Computed values

Q: What does r2SCAN+rVV10 give for tetragonal calcium magnesium selenide (Ca3MgSe4) (No. 123)?
A: The energy above hull is 34 meV/atom, the cohesive energy is 4.49 eV/atom and the density is 3.90 g/cm³.

Task: estimate the r2SCAN+rVV10 result for orthorhombic cesium holmium zinc selenide (CsHoZnSe3) (No. 63) (evaluated at temperature T = 300 K).
Answer: cubic forces at classical thermal displacements percent of harmonic 20, four phonon percent of heat carrying phonons scattering 12 and tunnelling percent of conductivity 5